Computed values

With r²SCAN+rVV10 shifted to the HSE06 gap, we obtain for DyLiRb2Br6 (No. 225) (remark: 4f levels left out) a refractive index n (λ → ∞) of 1.78, an ε_inf of 3.18, a 589 nm refractive index of 1.82, a constringence of 32, an absorption threshold for vertical transitions at α = 1 μm⁻¹ of 5.52 eV and a calculated energy difference ΔE (absorption onset minus band gap) of 0.16 eV.